Simulation summary

When Y2GaTe [Cmcm, No. 63] is calculated with r²SCAN+rVV10, the volume of the conventional unit cell (16 atoms) is 419.2 Å³ and the volume per atom is 26.20 Å³.
We ran PBEsol on ScGa2 [Fd-3m, No. 227] and found that its volume of the conventional unit cell is 406.0 Å³ and its number of atoms in the cell is 24.
When BaNi2Cu3 [Cmcm, No. 63] is calculated with r2SCAN, the unit cell volume is 395.3 Å³ and the number of formula units Z is 4.
We ran GFN1-xTB (tight binding) on ordered Ga0.5Al0.5As [P3m1, No. 156] and found that its volume of the unit cell is 182.5 Å³, its number of atoms in the cell is 8 and its volume per atom is 22.81 Å³.
When La2TeS [P63/mmc, No. 194] is calculated with BEEF-vdW, the cell volume is 240.9 Å³ and the number of formula units Z is 2.
When Al5As3Se3 [Pmm2, No. 25] is calculated with r2SCAN, the conventional cell volume is 265.0 Å³ and the number of formula units Z is 1.
When SmCoGe2 [Cmcm, No. 63] is calculated with r2SCAN, the unit-cell volume (Z = 4) is 288.0 Å³.
We ran PBEsol on Mo2RuNi [Pmmm, No. 47] and found that its unit cell volume is 54.36 Å³, its number of formula units Z is 1 and its volume per atom is 13.59 Å³.
When Ni2Pd2GeSi3 [Pm, No. 6] is calculated with PBEsol, the cell volume is 108.7 Å³ and the number of formula units Z is 1.
When W3Se4 [R-3, No. 148] is calculated with MACE-MPA-0 (machine-learned potential), the unit cell volume (hexagonal axes) is 935.3 Å³ and the number of atoms in the cell is 42.
We ran PBEsol on InGaAl3As3Sb2 [C222] and found that its unit cell volume is 1053 Å³ and its number of formula units Z is 4.
We ran PBEsol on Ag2Cu2AlInGa2Se4Te4 [C2, No. 5] and found that its cell volume is 839.2 Å³ and its number of formula units Z is 2.
When CaMg2CdTe3Se [Cmcm, No. 63] is calculated with PET-OMat-S (machine-learned potential), the unit-cell volume is 881.4 Å³ and the number of formula units Z is 4.
When Ba2Ag4O3 [Cmcm, No. 63] is calculated with r2SCAN, the unit-cell volume (Z = 4) is 681.8 Å³.
When Pb4SnTeS4 [R3m, No. 160] is calculated with r2SCAN, the conventional cell volume (hexagonal axes, 30 atoms) is 831.9 Å³.
When La2AsTe [P4/mmm, No. 123] is calculated with PET-OMat-S (machine-learned potential), the unit-cell volume is 127.3 Å³ and the number of formula units Z is 1.